Simulation summary

Formula, Symmetry, Case, Theory, Result
Ta₃Hf₄H, I4̄m2, -, DFT-r2SCAN, magnetization M 0.00 μ_B/atom
MoWN, R3m, in the unit cell of TaMoN, DFT (LDA), DOS near EF (about ±0.2 eV) 0.571 states/eV per atom; average Fermi velocity 4.010 10⁵ m/s
bismuth triselenide (Bi₂Se₃), Cm, -, r2SCAN+rVV10, minimum optical vibrational frequency 22 cm-1; maximum zone-center phonon frequency with LO-TO splitting 181 cm-1
Pb₂Pd(332) surface, I4/mcm, -, r2SCAN+rVV10, WF 4.15 eV